Simulation summary

* ZnIn2 (Fm-3m): DFT-r2SCAN permittivity at 633 nm (ε1) -35, permittivity at 633 nm (ε2) 18
* LiHTe (Ama2, orthorhombic): DFT (LDA) hole mass (harmonic mean over directions) 0.525 m_e
* monoclinic hafnium(IV) oxide (P2$_{1}$/c, monoclinic), W$_{\mathrm{Hf}}$–S$_{\mathrm{O}}$: PBE0 (remark: S_O–W_Hf(+6) may not be converged; the host may rearrange around S_O–W_Hf(+6); a level of S_O–W_Hf may be missing) binding energy (positive if they attract) (S_O(+4) + W_Hf(+2) → S_O–W_Hf(+6)) -1.33 eV
* SrAg$_{3}$Si (P4/nmm, tetragonal): DFT-r2SCAN resistivity times mean free path along worst axis 19.0 ×10⁻¹⁶ Ω m²
* GaAlO3 (Pna21), Si on Al's site, site 4a at 0.18 0.47 0.2: DFT-HSE06 transition level above valence band (+1/0) 5.26 eV, transition level below conduction band (+1/0) 0.02 eV
* strontium hexaferrite (SrM): r2SCAN+rVV10 largest spin moment on one atom 4.092 μB
* MgPd4Sn5 (C2/m): DFT-r2SCAN colour CIELAB (L*) 84, colour CIELAB (a*) -1, colour CIELAB (b*) 5, colour CIELAB (C*) 5
* CuMg2AlSe4 (I-42m), self-trapped electron: DFT-r2SCAN (remark: no self-trapped carrier was found) trapping energy 0.00 eV